{"formula": "perovskite ScVO3", "case": "start: r²SCAN", "xc": "spin-polarised G0W0@r²SCAN (with PBEsol+U's spin-orbit coupling added)", "energy separation between spin-up and spin-down conduction band minima from single-shot GW on r2SCAN with SOC [eV]": 0.99, "spin-orbit-corrected offset of the lowest empty d level above EC in single-shot GW starting from r2SCAN [eV]": 0.00}